First-principles data

When MoRu2 (C2/c) (on the lattice of MoNi2) is calculated with SOGGA, the density of states within about 0.2 eV of the Fermi energy is 0.686 states/eV per atom. When TiC (P63/mmc) (P = 6 GPa) is calculated with LDA, the density of states within about 0.2 eV of the Fermi energy is 0.259 states/eV per atom and the avg. Fermi velocity v_F is 4.277 10⁵ m/s. We ran WC on Pb2TiNbO6 (P4/mmm) and found that its density of states within about 0.2 eV of the Fermi energy is 0.247 states/eV per atom. When Ni3Cd (I4/mmm) is calculated with OFR2, the density of states within about 0.2 eV of the Fermi energy is 1.180 states/eV per atom, the avg. Fermi velocity v_F is 2.088 10⁵ m/s, the spin polarization P close to the Fermi level is -64.75 % and the maximum atom-resolved spin moment is 0.515 μB. When CaPtFeGe2 (I-4m2) (cell parameters taken from CaCuFeGe2) is calculated with TASK, the density of states within about 0.2 eV of the Fermi energy is 0.356 states/eV per atom. When AlPd3 (Pm-3m) is calculated with r²SCAN, the density of states within about 0.2 eV of the Fermi energy is 0.732 states/eV per atom and the avg. Fermi velocity v_F is 3.769 10⁵ m/s. When Zn2LaS3 (P-3m1) is calculated with GGA-PBEsol, the density of states within about 0.2 eV of the Fermi energy is 0.317 states/eV per atom, the VRH shear modulus G is 34.39 GPa, the Hill Young's modulus E_H is 90.60 GPa, the elastic stiffness coefficient c11 is 116.7 GPa, the elastic stiffness coefficient c12 is 58.63 GPa and the elastic stiffness coefficient c13 is 60.51 GPa. We ran optB88-vdW on HfMgAl2 (P4/mmm) and found that its density of states within about 0.2 eV of the Fermi energy is 0.282 states/eV per atom and its avg. Fermi velocity v_F is 7.676 10⁵ m/s. When Sc2S (P63mc) is calculated with LDA, the density of states within about 0.2 eV of the Fermi energy is 0.866 states/eV per atom. When MgY2Cu (P4/mmm) is calculated with GGA-PBEsol, the density of states within about 0.2 eV of the Fermi energy is 1.010 states/eV per atom, the avg. Fermi velocity v_F is 2.809 10⁵ m/s, the VRH shear modulus G is 23.44 GPa, the Hill Young's modulus E_H is 61.11 GPa, the elastic stiffness coefficient c11 is 85.13 GPa and the elastic stiffness coefficient c12 is 44.40 GPa. We ran r²SCAN on Sc3Ag2Hg (P4/mmm) and found that its density of states within about 0.2 eV of the Fermi energy is 0.646 states/eV per atom. When TaW2Al (Fm-3m) (cell parameters taken from TaW2Cu) is calculated with HSE06, the density of states within about 0.2 eV of the Fermi energy is 0.670 states/eV per atom and the avg. Fermi velocity v_F is 5.775 10⁵ m/s. When Au2Cu3 (I4/mmm) (P = 3 GPa) is calculated with optB88-vdW, the density of states within about 0.2 eV of the Fermi energy is 0.287 states/eV per atom. We ran HSE06 on RuCu4Ag4 (I4/mmm) and found that its density of states within about 0.2 eV of the Fermi energy is 0.307 states/eV per atom, its spin polarization P close to the Fermi level is -29.18 % and its maximum atom-resolved spin moment is 1.693 μB. When the (0001) surface of Fe3Ir (R-3m) (5.1 Å film) is calculated with r²SCAN, the density of states within about 0.2 eV of the Fermi energy is 0.805 states/eV per atom, the spin polarization P close to the Fermi level is -49.71 % and the maximum atom-resolved spin moment is 3.058 μB. We ran r²SCAN on Ti2FeIr2PtAl2 (P-4m2) and found that its density of states within about 0.2 eV of the Fermi energy is 0.317 states/eV per atom, its spin polarization P close to the Fermi level is 44.19 % and its maximum atom-resolved spin moment is 1.448 μB. When Sr2AgAl (Fm-3m) (cell parameters taken from Sr2AgZn) is calculated with LDA, the density of states within about 0.2 eV of the Fermi energy is 0.719 states/eV per atom and the avg. Fermi velocity v_F is 4.284 10⁵ m/s. We ran HSE06 on the (11-20) facet of TiAuAl (P-6m2) (t_film = 10.9 Å) and found that its density of states within about 0.2 eV of the Fermi energy is 0.535 states/eV per atom. We ran HSEsol on α-VIr (Cmmm) (-1% uniaxial strain along [100]) and found that its density of states within about 0.2 eV of the Fermi energy is 0.149 states/eV per atom, its strain-induced change in total energy is 1.919 meV/atom and its uniaxial tensile stress (negative in compression) is -4.762 GPa. When the (100) facet of SrSnS2F (P4/nmm) (t_film = 5.8 Å) is calculated with r²SCAN, the density of states within about 0.2 eV of the Fermi energy is 0.333 states/eV per atom. When RhIn2 (Cmc21) (uniaxial [001] strain of +1.5%) is calculated with r²SCAN, the density of states within about 0.2 eV of the Fermi energy is 0.390 states/eV per atom, the strain-induced change in total energy is 0.868 meV/atom and the uniaxial tensile stress (negative in compression) is 0.856 GPa. We ran HISS on the (0001) facet of RhCu3Ga3 (P63/m) (t_film = 6.2 Å) (remark: doubtful) and found that its density of states within about 0.2 eV of the Fermi energy is 0.254 states/eV per atom. When Rh3Ni (P63/mmc) (P = 8 GPa) is calculated with SCAN, the density of states within about 0.2 eV of the Fermi energy is 0.965 states/eV per atom, the spin polarization P close to the Fermi level is -30.77 % and the maximum atom-resolved spin moment is 1.007 μB. When NbRh (Pmma) is calculated with AM05, the density of states within about 0.2 eV of the Fermi energy is 1.021 states/eV per atom and the avg. Fermi velocity v_F is 4.053 10⁵ m/s.